Computed values

RbUCl4 (space group C2/c)
functional: r2SCAN+U
saturation magnetization: 0.18 T

TiFePd14 (space group P4/mmm)
functional: r2SCAN meta-GGA
saturation magnetization: 0.26 T
spin polarization of the density of states at the Fermi level: -34 %

La3Ni2Pt7 (space group R-3m)
functional: r2SCAN meta-GGA
saturation magnetization: 0.072 T
spin polarization of the density of states at the Fermi level: -8 %

Pb2Cu10O4(SeO3)4Cl7 (space group Cm)
functional: r2SCAN+rVV10
saturation magnetization: 0.052 T

A-site-ordered BaYMn2O6 (space group C2/m)
functional: r2SCAN+U
saturation magnetization: 0.70 T
spin polarization of the density of states at the Fermi level: 100 %

La2Y3Co2 (space group C2/m)
functional: r2SCAN meta-GGA
saturation magnetization: 0.025 T
spin polarization of the density of states at the Fermi level: -9 %

Rb3Pa2O5F2 (space group I4/mmm)
functional: r2SCAN meta-GGA
saturation magnetization: 0.051 T
spin polarization of the density of states at the Fermi level: 100 %

MgV4Ir5 (space group P4/mmm)
functional: r2SCAN meta-GGA
saturation magnetization: 0.14 T
spin polarization of the density of states at the Fermi level: 7 %

CaPu2I6 (space group C2/m)
functional: r2SCAN+rVV10
saturation magnetization: 0.001 T
spin polarization of the density of states at the Fermi level: 2 %

Ce2O2IBr (space group P4mm)
functional: r2SCAN+U
saturation magnetization: 0.16 T

CdMn2SnO6 (space group R3)
functional: r2SCAN+U
saturation magnetization: 0.81 T

Ni3PdO6 (space group R3)
functional: r2SCAN+U
saturation magnetization: 0.48 T